Calculated properties

Within r²SCAN, the (100) surface of Ba2PtZn2 in C2/m (ending in Ba over Zn) is found to have a surface energy γ of 0.56 J/m2.

orthorhombic Zr₂HfN₄(001) in Cmcm was studied in the study of adsorption in HSE06 (starting from r2SCAN's structures) (remark: at this coverage), where its H adsorption energy (HSE06) equals -1.23 eV.

Within r2SCAN+U, triclinic Ti₁₈Mn₃BaO₃₈ in P1̄ is found to have a mn* at 15° to the bc-plane normal of 10 m_e, an effective mass of electrons at an angle of 15° to the crystallographic b axis of 15 m_e and an electron m* at 13° relative to the a–b plane normal of 24 m_e.

Within r²SCAN, tetragonal GaZnAg₂S₄ in I4̄ is found to have a reflectivity at 450 nm of 15 %, a reflectivity at 550 nm of 12 %, a reflectivity at 633 nm of 9 % and a reflectivity at 650 nm of 9 %.

Within r²SCAN, rhombohedral AmYN₂ in R3̄m is found to have an interband ε2 at 3 eV of 6.2 and an interband ε2 at 5 eV of 3.5.

Within r2SCAN with HSE06 band edges, the indium vacancy (V_{In}) in double perovskite TaInBa₂O₆ is found to have a number of unpaired electrons in the +3 charge state of 0.00, a number of unpaired electrons in the +2 charge state of 1, a number of unpaired electrons in the +1 charge state of 0.00 and a number of unpaired electrons in the -3 charge state of 0.00.

CdH2 in Pbcn was studied in vdW-DF3-opt2, where its electron effective mass equals 0.24 m_e.

monoclinic Zn₂Ca₃P₄ in C2/m was studied in r²SCAN, where its square root of the a-axis mean-square displacement of Ca at 298 K equals 0.099 Å, its u_rms(Ca) along b at 298 K equals 0.096 Å, its Ca c-axis RMS displacement at 298 K equals 0.099 Å, its square root of the a-axis mean-square displacement of Zn at 298 K equals 0.098 Å, its u_rms(Zn) along b at 298 K equals 0.094 Å and its Zn c-axis RMS displacement at 298 K equals 0.097 Å.

Within r2SCAN0, rhombohedral HgCa₂O₃ in R3̄m is found to have a theoretical min. direct gap of 4.966 eV.

Sr2Pt4AgSb3 in P-4m2 was studied in r²SCAN, where its mass density equals 10.4 g/cm^3.

Within r²SCAN, orthorhombic Mn₂LaPN in Cmcm is found to have a density of states at the Fermi level of 0.42 per eV per atom.

tetragonal Al₂Ir₂Mn₂TaZr in P4̄m2 was studied in r²SCAN, where its average interband contribution to Im(ε) in the 800–2500 nm range equals 31.

Within r2SCAN+rVV10 shifted to the HSE06 gap, tetragonal CuFr₅O₂Te in P4/mmm is found to have a long-wavelength refractive index of 1.95, an ε∞ of 3.81, a refractive index at a wavelength of 589 nm of 2.05, a long-wavelength birefringence of 0.022, a birefringence value (Δn) at λ = 589 nm of 0.040 and a lowest photon energy with direct absorption coefficient α_dir ≥ 1 μm⁻¹ of 3.10 eV.

olivine ZnTm₂S₄ (single point on the r2SCAN geometry) was studied in HSE (remark: 4f levels left out), where its theoretical band gap equals 3.37 eV. Experimentally, ZnTm2S4 (Pnma) has a band gap of 3.6 eV (olivine type).

Within r2SCAN+U, Cu5Cr2O10 in P-1 is found to have a net magnetic moment μ of 0.18 Bohr magnetons per atom.

monoclinic Ag₂PtRhBa₈ in P2/m was studied in r²SCAN, where its DOS within ~0.4 eV of EF equals 0.620 states/eV per atom.